Calculated properties

compound & symmetry & theory & result \\
\hline
Ba$_{2}$NbTiO$_{6}$ & P4/mmm & GGA-PBE & volume of the unit cell 135.2 Å³; number of formula units Z 1; volume per atom 13.52 Å³ \\
Pb$_{2}$P$_{3}$O$_{10}$ & Cm & r²SCAN+rVV10 & cell volume V (30 atoms) 389.7 Å³ \\